DFT results

1. BaSr4Y4 [I4/mmm]: PBEsol+U+SOC DOS near E_F (about ±0.2 eV) 1.817 states/eV per atom